Calculated properties

orthorhombic Zr3GeO8 (#65) by rigid-ion Morse (force field) -> unit cell volume 285.6 Å³, number of formula units Z 2
rhombohedral Ga7P4As2Sb (#160) by DFT (PBE) -> cell volume V (hexagonal axes) 961.5 Å³, number of atoms in the cell 42, volume per atom 22.89 Å³
hexagonal MgGdGa (#189) by DFT (PBEsol) -> cell volume V 201.1 Å³, number of atoms in the cell 9, volume per atom 22.35 Å³
monoclinic Pd6CoIn2 (#12) by PET-OMat-S (machine-learned potential) -> cell volume (18 atoms) 289.9 Å³
orthorhombic ordered Sn0.25Ge0.125Si0.625 (#35) by DFT (PBE) -> unit cell volume 390.5 Å³, number of atoms in the cell 16
orthorhombic PtTi2O6 (#60) by r2SCAN meta-GGA -> cell volume V (Z = 4) 375.8 Å³, volume per atom 10.44 Å³
Ca2OS (R-3m) by HSEsol -> unit-cell volume (hexagonal axes, 12 atoms) 211.8 Å³, volume per atom 17.65 Å³
cubic ZrRuCoIn (#216) by r2SCAN meta-GGA -> unit cell volume 255.3 Å³, number of formula units Z 4, volume per atom 15.96 Å³
Cs2BaCd2Te4 (C2/m) by PET-OMat-S (machine-learned potential) -> volume of the conventional unit cell (Z = 2) 784.2 Å³, volume per atom 43.57 Å³
NbB (Pnma) by PET-OMat-S (machine-learned potential) -> conventional cell volume 92.62 Å³, number of atoms in the cell 8, volume per atom 11.58 Å³
tetragonal Ba2SeTe (#123) by DFT (PBEsol) -> unit-cell volume 154.5 Å³, number of formula units Z 1
LaGaSe3 (R3c) by DFT (PBE) -> volume of the conventional unit cell (hexagonal axes) 974.6 Å³, number of formula units Z 6